Computed values

GaAl₅P₅As (P3m1, trigonal), Zn(Al) defect (site 4 of 5), on 1 of 20 sublattice sites by DFT (r2SCAN) (remark: doubtful) => total magnetic moment per cell 0.446 μ_B, largest on-site spin moment 0.044 μ_B
Hf₆WSb₂ (P6̄2m, hexagonal) by DFT (r2SCAN) => electronic density of states at the Fermi level N(EF) 0.61 per eV per atom
Dy₂ZnS₄ (Pnma, orthorhombic) by DFT (r2SCAN) => K/μ 2.39, P-wave velocity VP 4.67 km/s, transverse wave speed cT 2.42 km/s, mean sound velocity vm 2.71 km/s, Debye temperature θD 280 K, minimum lattice thermal conductivity κ_min 0.64 W m-1 K-1
Y₃CmV₄O₁₆ (C222, orthorhombic) by DFT (r2SCAN) => energy above hull (E_hull) 2 meV per atom, cohesive energy of the solid 6.61 eV per atom, D_calc 4.98 g/cm³, M_tot 7 μB per formula unit, spin-orbit-corrected formation energy per atom -3.258 eV per atom
Ag₂CuCoO₄ (P2/m, monoclinic) by r2SCAN+U => shear modulus 50.0 GPa, modulus of elasticity 137 GPa, transverse contraction ratio 0.37, D_calc 7.40 g/cm³, B 165 GPa, Ranganathan–Ostoja-Starzewski anisotropy index 6.1
Ca₂Pd₂Ga (C2/c, monoclinic) by hybrid DFT (HSE06) => density of electronic states g(E) within roughly 0.2 eV on either side of the Fermi level 0.251 states/eV per atom
monoclinic HfO2 (P21/c), Zr on Hf's site next to a vacancy of Hf by hybrid DFT (HSE06) (remark: the host may rearrange around Zr_Hf–v_Hf(-1)) => metastable double acceptor level (1-/2-) above Ev 2.16 eV, metastable double acceptor level (1-/2-) below Ec 3.53 eV
Mg2NbRh3 (P4/mmm) by DFT (r2SCAN) => imaginary part of the interband dielectric function at 0.5 eV 58, imaginary part of the interband dielectric function at 0.75 eV 45, imaginary part of the interband dielectric function at 1 eV 51, imaginary part of the interband dielectric function at 1.25 eV 45, imaginary part of the interband dielectric function at 1.5 eV 28, imaginary part of the interband dielectric function at 2 eV 17
VSi₄C₅ (P3m1, trigonal) by vdW-DF-cx => average volume per atom 10.6 Å³/atom
Cs₂AgAs (Cmcm, orthorhombic), biaxial ε∥ = +1.5%, (001) plane by DFT (PBEsol) => frequency of the lowest Γ-point optical mode (negative values denote imaginary frequencies) 36.97 cm^-1
Rb₂LiIrI₆ (P3̄m1, trigonal), at a pressure of 4 GPa by DFT-LDA => frequency of the lowest Γ-point optical mode (negative values denote imaginary frequencies) -29.90 cm^-1
KAs₄O₆Br (P6/mmm, hexagonal), electron transport by r2SCAN + SOC => maximum S²σ/τ at 300 K 20 ×10¹⁰ W/(m K² s), maximum S²σ/τ at 600 K 52 ×10¹⁰ W/(m K² s), maximum S²σ/τ at 900 K 75 ×10¹⁰ W/(m K² s)
SrMg5Sb4 (P-3m1) by PET-OMAD-S (machine-learned potential) => formation energy -0.57 eV per atom
Tl₃MoO₃F₃ (R3, rhombohedral) by DFT (r2SCAN) => ab-plane hole mass 3.7 m₀, hole effective mass along c 2.3 m₀
InGeS₃ (P3̄1m, trigonal) by DFT (r2SCAN) => D_calc 3.98 g/cm³, formation energy with respect to competing phases 7 meV per atom, cohesive energy of the solid 3.57 eV per atom
CrRu₃B₈ (Pmm2, orthorhombic), spin-orbit: if heavy by r2SCAN with the coupling to phonons => γ (r2SCAN, with SOC correction if any) 8.87 mJ/(mol K²)
VAu2Zn (P4/mmm) by DFT (r2SCAN) => largest sphere-integrated spin magnetic moment 2.18 μ_B
cubic TiW(110) [bcc (110)]/cubic ErMg(110) stack by r2SCAN+rVV10 => work of separation 3.04 J m⁻², d_min (film–substrate) 2.95 Å, contact potential difference 0.815 eV
Sr₂AlRuO₆ (R3̄m, rhombohedral) by DFT (r2SCAN) => electron DOS mass mde 4.0 m₀, conduction-band effective DOS at 300 K 2e+20 cm^-3, spacing of the two lowest conduction bands in the spin channel of the CBM 0.10 eV, mh* 4.4 m₀, valence-band density-of-states effective mass 7.1 m₀, effective density of states for holes at T = 300 K 4.8e+20 cm^-3
Sr-åkermanite (Sr2MgSi2O7) (P-421m) by r2SCAN+U ΔSCF, scaled to measurement => est. lowest Eu(II) 4f-to-5d transition energy in absorption 2.83 eV
SrTiN₂ (P4/nmm, tetragonal) by DFT (r2SCAN) => strongest IR peak position 424 cm^-1, infrared intensity IIR of the strongest IR-active phonon 4877 km/mol, combined IR intensity of all vibrational modes 7239 km/mol, frequency of the highest polar LO mode 848 cm^-1
Rb₂AlNp₃O₁₂ (C2/m, monoclinic) by r2SCAN+U => total magnetic moment per atom 0.00 μB per atom
K₂TcN₃ (Cmcm, orthorhombic) by DFT (r2SCAN) => CBM effective mass 0.50 m₀
Rb₂SeI₂Cl₄ (I4/m, tetragonal) by r2SCAN+rVV10 => calculated electronic band gap 1.62 eV